Computed values

Q: What does r²SCAN give for orthorhombic MgRh₂B (space group Pmma)?
A: The E above hull is 37 meV atom⁻¹, the cohesive energy of the solid is 5.24 eV atom⁻¹, the N(E_F) is 0.30 per eV per atom, the γ_band is 2.84 mJ/(mol K²) and the mass per unit volume is 7.73 g cm⁻³.

Task: estimate the r²SCAN result for orthorhombic GdRhZn (space group Pnma).
Answer: E above hull 0.0 meV atom⁻¹, cohesive energy of the solid 4.36 eV atom⁻¹, N(E_F) 0.47 per eV per atom, γ_band 3.30 mJ/(mol K²) and mass per unit volume 9.51 g cm⁻³